Simulation summary

| Crystal | Symmetry | Theory | Remark | Net magnetic moment [μB/formula unit] |
|---|---|---|---|---|
| dolomite-type barium titanium borate | - | PBEsol | - | 0.00 |
| Co1 Hf1 Ir1 Sc1 | F-43m | PBEsol | doubtful: the run may have ended in a false, metastable or unconverged electronic or spin state | 0.00 |
| NbI2 | F-43m | r²SCAN+rVV10 | - | 0.00 |
| beta-sodium gallate | - | r2SCAN | - | 0.00 |
| LiBa2ScO4 | P4/mmm | r2SCAN | - | 0.00 |
| δ′-niobium nitride | - | PBE | - | 0.00 |
| As4 S3 Te3 | Cm | r²SCAN+rVV10 | - | 0.00 |
| Ca8 In2 Ru1 | C2/m | r2SCAN | - | 0.00 |
| Si4 Ta3 Zr2 | P2_1/c | r2SCAN | - | 0.00 |
| Ca2 Sb1 Se7 Y6 | Fm-3m | PBEsol | - | 0.00 |
| Ac4 Sn3 | I-43d | r²SCAN+rVV10 | - | 0.00 |
| Cd3 F8 Na2 | R-3m | r2SCAN | - | 0.00 |
| Ba6MnHg2Ge | P4/nmm | r2SCAN | - | 0.27 |
| ScWO4 | Cm | r²SCAN+U | the magnetic order is undecided | 1.00 |
| kagome-staircase nickel orthovanadate | - | r²SCAN+U | - | 2.00 |
| Al2 B6 Fe1 | R-3m | PBE | another spin order may be lower | 1.96 |
| Ir1 Ni1 O6 Te1 | P-31c | r²SCAN+U | - | 1.00 |
| Co4 Ni1 Ru3 | C222 | LDA | another spin order may be lower | 3.51 |
| thallium bismuth sulfide | P4/nmm | r²SCAN+rVV10 | - | 0.00 |
| H6 Mg1 Sr2 | P-3 | r²SCAN+rVV10 | - | 0.00 |
| MnPtAgSn | F-43m | PW91 | another spin order may be lower | 4.01 |
| K3 Sb2 Sc1 | Ibam | r²SCAN+rVV10 | - | 0.00 |
| Ac2 Cu1 In1 | P4/mmm | r2SCAN | - | 0.00 |
| I6 V1 Y1 | R-3 | r²SCAN+rVV10 | - | 2.0 |
| Ca1 N2 Ta1 | P6_3/mmc | r2SCAN | the magnetic order is undecided | 0.59 |
| scacchite (MnCl2) | R-3m | vdW-DF-C09 | not the ground state | 5.00 |
| As1 S1 Ta1 | Immm | r²SCAN+rVV10 | - | 0.00 |
| Re1 S4 Se2 Ta2 | P3m1 | HSEsol | another spin order may be lower | 1.43 |
| Ga1 Ru1 Sb1 | F-43m | PBEsol | - | 0.00 |
| silver indium selenide | R-3m | r2SCAN | - | 0.00 |
| CaHf3Se6Cl2 | R-3m | r2SCAN | - | 0.00 |
| As1 Co1 Mo1 | Pnma | r2SCAN | - | 0.07 |